Q: What does r2SCAN+SOC give for MgZn3Te4 in I-42m?
A: The intrinsic a-axis conductivity normalised by the relaxation time τ at 900 K is 7e-05 ×10¹⁸ per Ω m s and the undoped electrical conductivity over relaxation time along the c axis at 900 K is 6.3e-05 ×10¹⁸ per Ω m s.

Task: estimate the r2SCAN+SOC result for MgHgTe2 in I-42d.
Answer: ratio of electrical conductivity to relaxation time at 600 K without doping 0.00014 ×10¹⁸ per Ω m s and ratio of electrical conductivity to relaxation time at 900 K without doping 0.0073 ×10¹⁸ per Ω m s

Task: estimate the HSE06+SOC result for InSnSbSe in R3m.
Answer: intrinsic a-axis conductivity normalised by the relaxation time τ at 300 K 17 ×10¹⁸ per Ω m s, intrinsic a-axis conductivity normalised by the relaxation time τ at 600 K 19 ×10¹⁸ per Ω m s, intrinsic a-axis conductivity normalised by the relaxation time τ at 900 K 22 ×10¹⁸ per Ω m s, undoped electrical conductivity over relaxation time along the c axis at 300 K 2.8 ×10¹⁸ per Ω m s, undoped electrical conductivity over relaxation time along the c axis at 600 K 3.1 ×10¹⁸ per Ω m s and undoped electrical conductivity over relaxation time along the c axis at 900 K 3.4 ×10¹⁸ per Ω m s

Task: estimate the r2SCAN+SOC result for TaO2 in I41/a (remark: The undoped crystal's own electrons and holes change the coefficient by 10 μV/K or more up to 10¹⁹ per cm³ at 600 K and up to 10²⁰ at 900 K, and the second set's often at heavier doping and lower temperature too. Those values, of which some even have their sign reversed, hang on the gap, and on giving electrons and holes the same relaxation time. r2SCAN usually makes a gap too narrow. HSE06 gives these bands a gap of 1.32 eV; The holes are so heavy that they may hop rather than move in bands, which the calculation assumes).
Answer: ratio of electrical conductivity to relaxation time at 600 K without doping 0.020 ×10¹⁸ per Ω m s and ratio of electrical conductivity to relaxation time at 900 K without doping 0.28 ×10¹⁸ per Ω m s

Q: What does HSE06+SOC give for MgHfPd2Bi2 in I-42d?
A: The ratio of electrical conductivity to relaxation time at 300 K without doping is 1.8 ×10¹⁸ per Ω m s, the ratio of electrical conductivity to relaxation time at 600 K without doping is 3.9 ×10¹⁸ per Ω m s and the ratio of electrical conductivity to relaxation time at 900 K without doping is 6.9 ×10¹⁸ per Ω m s.

Task: estimate the HSE06+SOC result for Bi3AsS3 in P21/m.
Answer: intrinsic conductivity per relaxation time σ/τ at 300 K along the least conductive axis 0.097 ×10¹⁸ per Ω m s, intrinsic conductivity per relaxation time σ/τ at 600 K along the least conductive axis 0.52 ×10¹⁸ per Ω m s and intrinsic conductivity per relaxation time σ/τ at 900 K along the least conductive axis 1.2 ×10¹⁸ per Ω m s

Task: estimate the r2SCAN+SOC result for NbBr4 (niobium(IV) bromide) in C2/m (remark: The undoped crystal's own electrons and holes change the coefficient by 10 μV/K or more up to 10¹⁸ per cm³ at 600 K and up to 10¹⁹ at 900 K, and the second set's often at heavier doping and lower temperature too. Those values, of which some even have their sign reversed, hang on the gap, and on giving electrons and holes the same relaxation time. r2SCAN usually makes a gap too narrow. HSE06 gives these bands a gap of 1.75 eV; The holes are so heavy that they may hop rather than move in bands, which the calculation assumes).
Answer: largest principal value of the undoped σ/τ tensor at 600 K 0.00058 ×10¹⁸ per Ω m s, largest principal value of the undoped σ/τ tensor at 900 K 0.020 ×10¹⁸ per Ω m s, σ/τ (no doping, second principal direction, T = 600 K) 0.00053 ×10¹⁸ per Ω m s, σ/τ (no doping, second principal direction, T = 900 K) 0.018 ×10¹⁸ per Ω m s, intrinsic conductivity per relaxation time σ/τ at 600 K along the least conductive axis 0.00027 ×10¹⁸ per Ω m s and intrinsic conductivity per relaxation time σ/τ at 900 K along the least conductive axis 0.0097 ×10¹⁸ per Ω m s

Q: What does r2SCAN+SOC give for Ag2In2TeS3 in C2 (remark: The undoped crystal's own electrons and holes change the coefficient by 10 μV/K or more up to 10¹⁹ per cm³ at 900 K, and the second set's often at heavier doping and lower temperature too. Those values hang on the gap, and on giving electrons and holes the same relaxation time. r2SCAN usually makes a gap too narrow. HSE06 gives these bands a gap of 1.29 eV)?
A: The largest principal value of the undoped σ/τ tensor at 600 K is 0.0032 ×10¹⁸ per Ω m s, the largest principal value of the undoped σ/τ tensor at 900 K is 0.075 ×10¹⁸ per Ω m s, the σ/τ (no doping, second principal direction, T = 600 K) is 0.0030 ×10¹⁸ per Ω m s, the σ/τ (no doping, second principal direction, T = 900 K) is 0.071 ×10¹⁸ per Ω m s, the intrinsic conductivity per relaxation time σ/τ at 600 K along the least conductive axis is 0.0026 ×10¹⁸ per Ω m s and the intrinsic conductivity per relaxation time σ/τ at 900 K along the least conductive axis is 0.062 ×10¹⁸ per Ω m s.